Simulation summary

r2SCAN gives apatite-type V3Sr5O12Cl a zz component of the V electric-field-gradient tensor in its principal axis system of -2.82 ×10²¹ V/m², an EFG asymmetry parameter η at the V site of 0.01, a V quadrupolar coupling magnitude of 3.55 MHz, a highest zero-field quadrupole resonance frequency of the V nuclei of 0.760 MHz, a zz component of the Cl electric-field-gradient tensor in its principal axis system of 2.48 ×10²¹ V/m² and an EFG asymmetry parameter η at the Cl site of 0.00.
r2SCAN gives tetragonal AgNi3Ti8 (P4/mmm) a zz component of the Ag electric-field-gradient tensor in its principal axis system of -5.19 ×10²¹ V/m² and an EFG asymmetry parameter η at the Ag site of 0.00.
r2SCAN+rVV10 predicts that CsRbGa2Br8 (R-3) has a zz component of the Cs electric-field-gradient tensor in its principal axis system of -4.30 ×10²¹ V/m², an EFG asymmetry parameter η at the Cs site of 0.00, a Cs quadrupolar coupling magnitude of 0.357 MHz, a highest zero-field quadrupole resonance frequency of the Cs nuclei of 0.076 MHz, a zz component of the Rb electric-field-gradient tensor in its principal axis system of 0.167 ×10²¹ V/m² and an EFG asymmetry parameter η at the Rb site of 0.00.
r2SCAN+rVV10 gives rhombohedral C6H12PN3S (R3m) a zz component of the S electric-field-gradient tensor in its principal axis system of 18.7 ×10²¹ V/m², an EFG asymmetry parameter η at the S site of 0.00, a S quadrupolar coupling magnitude of 31.4 MHz and a highest zero-field quadrupole resonance frequency of the S nuclei of 15.7 MHz.
r2SCAN gives monoclinic Ag3Pd2Sr2 (C2/m) a zz component of the Sr electric-field-gradient tensor in its principal axis system of 2.62 ×10²¹ V/m², an EFG asymmetry parameter η at the Sr site of 0.83, a Sr quadrupolar coupling magnitude of 19.3 MHz, a highest zero-field quadrupole resonance frequency of the Sr nuclei of 3.03 MHz, a zz component of the Pd electric-field-gradient tensor in its principal axis system of -10.3 ×10²¹ V/m² and an EFG asymmetry parameter η at the Pd site of 0.76.
r2SCAN gives In8GaSn2 (Immm) a zz component of the Ga electric-field-gradient tensor in its principal axis system of -2.26 ×10²¹ V/m², an EFG asymmetry parameter η at the Ga site of 0.15, a Ga quadrupolar coupling magnitude of 9.33 MHz, a highest zero-field quadrupole resonance frequency of the Ga nuclei of 4.68 MHz, a zz component of the Sn electric-field-gradient tensor in its principal axis system of 2.67 ×10²¹ V/m² and an EFG asymmetry parameter η at the Sn site of 0.94.
r2SCAN+rVV10 gives K3NaTl2Cl6 (C2/m) a zz component of the Na electric-field-gradient tensor in its principal axis system of -0.08 ×10²¹ V/m², an EFG asymmetry parameter η at the Na site of 0.18, a Na quadrupolar coupling magnitude of 0.200 MHz, a highest zero-field quadrupole resonance frequency of the Na nuclei of 0.101 MHz, a zz component of the Tl electric-field-gradient tensor in its principal axis system of 2.05 ×10²¹ V/m² and an EFG asymmetry parameter η at the Tl site of 0.06.
r2SCAN predicts that tetragonal CuPd6W (P4/mmm) has a zz component of the W electric-field-gradient tensor in its principal axis system of -6.89 ×10²¹ V/m², an EFG asymmetry parameter η at the W site of 0.00, a zz component of the Cu electric-field-gradient tensor in its principal axis system of 0.79 ×10²¹ V/m², an EFG asymmetry parameter η at the Cu site of 0.00, a Cu quadrupolar coupling magnitude of 4.20 MHz and a highest zero-field quadrupole resonance frequency of the Cu nuclei of 2.10 MHz.
r2SCAN gives MgPd4In (Cmmm) a zz component of the Mg electric-field-gradient tensor in its principal axis system of -0.19 ×10²¹ V/m², an EFG asymmetry parameter η at the Mg site of 0.27, a Mg quadrupolar coupling magnitude of 0.933 MHz, a highest zero-field quadrupole resonance frequency of the Mg nuclei of 0.276 MHz, a zz component of the In electric-field-gradient tensor in its principal axis system of -0.58 ×10²¹ V/m² and an EFG asymmetry parameter η at the In site of 0.53.
r2SCAN+rVV10 predicts that orthorhombic ScCuCaTe3 (Pnma) has a zz component of the Ca electric-field-gradient tensor in its principal axis system of -0.85 ×10²¹ V/m², an EFG asymmetry parameter η at the Ca site of 0.05, a Ca quadrupolar coupling magnitude of 0.842 MHz, a highest zero-field quadrupole resonance frequency of the Ca nuclei of 0.180 MHz, a zz component of the Cu electric-field-gradient tensor in its principal axis system of -0.69 ×10²¹ V/m² and an EFG asymmetry parameter η at the Cu site of 0.40.
r2SCAN predicts that monoclinic SnRbPO4 (P21/m) has a zz component of the P electric-field-gradient tensor in its principal axis system of -2.92 ×10²¹ V/m² and an EFG asymmetry parameter η at the P site of 0.17.
r2SCAN predicts that trigonal Y3SbS2 (P-3m1) has a zz component of the Sb electric-field-gradient tensor in its principal axis system of 2.58 ×10²¹ V/m², an EFG asymmetry parameter η at the Sb site of 0.00, a Sb quadrupolar coupling magnitude of 33.8 MHz, a highest zero-field quadrupole resonance frequency of the Sb nuclei of 10.1 MHz, a zz component of the S electric-field-gradient tensor in its principal axis system of -1.30 ×10²¹ V/m² and an EFG asymmetry parameter η at the S site of 0.00.
r2SCAN+rVV10 gives monoclinic CuBa8N2 (C2/m) a zz component of the Cu electric-field-gradient tensor in its principal axis system of 3.71 ×10²¹ V/m², an EFG asymmetry parameter η at the Cu site of 0.70, a Cu quadrupolar coupling magnitude of 19.7 MHz, a highest zero-field quadrupole resonance frequency of the Cu nuclei of 10.6 MHz, a zz component of the N electric-field-gradient tensor in its principal axis system of -0.50 ×10²¹ V/m² and an EFG asymmetry parameter η at the N site of 0.97.
r2SCAN predicts that tetragonal IrAcSbO (P4/nmm) has a zz component of the O electric-field-gradient tensor in its principal axis system of 0.94 ×10²¹ V/m², an EFG asymmetry parameter η at the O site of 0.00, an O quadrupolar coupling magnitude of 0.584 MHz and a highest zero-field quadrupole resonance frequency of the O nuclei of 0.175 MHz.
r2SCAN gives Co6ZnIn5 (Cmmm) a zz component of the Zn electric-field-gradient tensor in its principal axis system of 0.69 ×10²¹ V/m², an EFG asymmetry parameter η at the Zn site of 0.51, a Zn quadrupolar coupling magnitude of 2.02 MHz and a highest zero-field quadrupole resonance frequency of the Zn nuclei of 0.579 MHz.
r2SCAN+rVV10 gives monoclinic CdAg2Cl6 (P21/c) a zz component of the Ag electric-field-gradient tensor in its principal axis system of -7.88 ×10²¹ V/m², an EFG asymmetry parameter η at the Ag site of 0.08, a zz component of the Cd electric-field-gradient tensor in its principal axis system of 11.1 ×10²¹ V/m² and an EFG asymmetry parameter η at the Cd site of 0.25.
r2SCAN gives monoclinic CuSeS (P2/m) a zz component of the Se electric-field-gradient tensor in its principal axis system of 38.0 ×10²¹ V/m², an EFG asymmetry parameter η at the Se site of 0.15, a zz component of the S electric-field-gradient tensor in its principal axis system of 18.6 ×10²¹ V/m², an EFG asymmetry parameter η at the S site of 0.09, a S quadrupolar coupling magnitude of 31.2 MHz and a highest zero-field quadrupole resonance frequency of the S nuclei of 15.6 MHz.
r2SCAN+U gives tetragonal FeTlRb2O4 (I-4) a zz component of the Tl electric-field-gradient tensor in its principal axis system of 17.4 ×10²¹ V/m², an EFG asymmetry parameter η at the Tl site of 0.00, a zz component of the Fe electric-field-gradient tensor in its principal axis system of 3.86 ×10²¹ V/m², an EFG asymmetry parameter η at the Fe site of 0.00, a zz component of the O electric-field-gradient tensor in its principal axis system of 8.86 ×10²¹ V/m² and an EFG asymmetry parameter η at the O site of 0.19.
r2SCAN+rVV10 gives BaAuSbTe3 (P21/m) a zz component of the Ba electric-field-gradient tensor in its principal axis system of 3.43 ×10²¹ V/m², an EFG asymmetry parameter η at the Ba site of 1, a Ba quadrupolar coupling magnitude of 19.6 MHz, a highest zero-field quadrupole resonance frequency of the Ba nuclei of 11.3 MHz, a zz component of the Sb electric-field-gradient tensor in its principal axis system of -6.53 ×10²¹ V/m² and an EFG asymmetry parameter η at the Sb site of 0.03.
r2SCAN gives tetragonal Ga5Mn2Nb (I4/mmm) a zz component of the Nb electric-field-gradient tensor in its principal axis system of -2.47 ×10²¹ V/m², an EFG asymmetry parameter η at the Nb site of 0.00, a Nb quadrupolar coupling magnitude of 19.1 MHz, a highest zero-field quadrupole resonance frequency of the Nb nuclei of 3.19 MHz, a zz component of the Mn electric-field-gradient tensor in its principal axis system of 5.25 ×10²¹ V/m² and an EFG asymmetry parameter η at the Mn site of 0.00.
r2SCAN predicts that hexagonal RhTaGe (P-6m2) has a zz component of the Ta electric-field-gradient tensor in its principal axis system of -22.5 ×10²¹ V/m², an EFG asymmetry parameter η at the Ta site of 0.00, a Ta quadrupolar coupling magnitude of 1723 MHz, a highest zero-field quadrupole resonance frequency of the Ta nuclei of 369 MHz, a zz component of the Rh electric-field-gradient tensor in its principal axis system of 2.60 ×10²¹ V/m² and an EFG asymmetry parameter η at the Rh site of 0.00.
r2SCAN gives rhombohedral ZnRh4Fe3 (R-3m) a zz component of the Zn electric-field-gradient tensor in its principal axis system of 0.39 ×10²¹ V/m², an EFG asymmetry parameter η at the Zn site of 0.00, a Zn quadrupolar coupling magnitude of 1.14 MHz and a highest zero-field quadrupole resonance frequency of the Zn nuclei of 0.342 MHz.
r2SCAN predicts that BaMg2Zn2 (I4/mmm) has a zz component of the Ba electric-field-gradient tensor in its principal axis system of 2.76 ×10²¹ V/m², an EFG asymmetry parameter η at the Ba site of 0.00, a Ba quadrupolar coupling magnitude of 15.7 MHz, a highest zero-field quadrupole resonance frequency of the Ba nuclei of 7.87 MHz, a zz component of the Mg electric-field-gradient tensor in its principal axis system of -0.55 ×10²¹ V/m² and an EFG asymmetry parameter η at the Mg site of 0.00.
r2SCAN+rVV10 gives orthorhombic InBaRb2Sb2 (Pmc21) a zz component of the Ba electric-field-gradient tensor in its principal axis system of 11.6 ×10²¹ V/m², an EFG asymmetry parameter η at the Ba site of 0.15, a Ba quadrupolar coupling magnitude of 66.1 MHz, a highest zero-field quadrupole resonance frequency of the Ba nuclei of 33.2 MHz, a zz component of the In electric-field-gradient tensor in its principal axis system of 4.90 ×10²¹ V/m² and an EFG asymmetry parameter η at the In site of 0.77.
r2SCAN+U predicts that trigonal PaAlCoO6 (P312) has a zz component of the Co electric-field-gradient tensor in its principal axis system of 14.6 ×10²¹ V/m², an EFG asymmetry parameter η at the Co site of 0.00, a Co quadrupolar coupling magnitude of 148 MHz, a highest zero-field quadrupole resonance frequency of the Co nuclei of 31.7 MHz, a zz component of the Al electric-field-gradient tensor in its principal axis system of 0.41 ×10²¹ V/m² and an EFG asymmetry parameter η at the Al site of 0.00.
r2SCAN gives tetragonal Co2NdAs2 (I4/mmm) a zz component of the Co electric-field-gradient tensor in its principal axis system of -3.10 ×10²¹ V/m², an EFG asymmetry parameter η at the Co site of 0.00, a Co quadrupolar coupling magnitude of 31.4 MHz, a highest zero-field quadrupole resonance frequency of the Co nuclei of 6.74 MHz, a zz component of the As electric-field-gradient tensor in its principal axis system of 13.7 ×10²¹ V/m² and an EFG asymmetry parameter η at the As site of 0.00.
r2SCAN gives tetragonal SnGa12Mg3 (P4/mmm) a zz component of the Sn electric-field-gradient tensor in its principal axis system of 9.35 ×10²¹ V/m² and an EFG asymmetry parameter η at the Sn site of 0.00.
r2SCAN gives monoclinic Ag2SrGeSe2S2 (C2) a zz component of the Sr electric-field-gradient tensor in its principal axis system of -2.95 ×10²¹ V/m², an EFG asymmetry parameter η at the Sr site of 0.44, a Sr quadrupolar coupling magnitude of 21.8 MHz, a highest zero-field quadrupole resonance frequency of the Sr nuclei of 3.57 MHz, a zz component of the Ge electric-field-gradient tensor in its principal axis system of -1.94 ×10²¹ V/m² and an EFG asymmetry parameter η at the Ge site of 0.21.
r2SCAN predicts that monoclinic NdCsP4O12 (P21) has a zz component of the Cs electric-field-gradient tensor in its principal axis system of -5.36 ×10²¹ V/m², an EFG asymmetry parameter η at the Cs site of 0.81, a Cs quadrupolar coupling magnitude of 0.444 MHz and a highest zero-field quadrupole resonance frequency of the Cs nuclei of 0.088 MHz.
r2SCAN+U gives monoclinic MnAgO2 (C2/m) a zz component of the O electric-field-gradient tensor in its principal axis system of 4.08 ×10²¹ V/m², an EFG asymmetry parameter η at the O site of 0.97, an O quadrupolar coupling magnitude of 2.53 MHz and a highest zero-field quadrupole resonance frequency of the O nuclei of 0.672 MHz.
r2SCAN+rVV10 predicts that monoclinic C14H21BrO3 (P21) has a zz component of the Br electric-field-gradient tensor in its principal axis system of 68.2 ×10²¹ V/m², an EFG asymmetry parameter η at the Br site of 0.09, a Br quadrupolar coupling magnitude of 509 MHz and a highest zero-field quadrupole resonance frequency of the Br nuclei of 255 MHz.
r2SCAN gives orthorhombic AlZn5Sr2 (Cmcm) a zz component of the Al electric-field-gradient tensor in its principal axis system of 1.75 ×10²¹ V/m², an EFG asymmetry parameter η at the Al site of 0.18, an Al quadrupolar coupling magnitude of 6.21 MHz and a highest zero-field quadrupole resonance frequency of the Al nuclei of 1.85 MHz.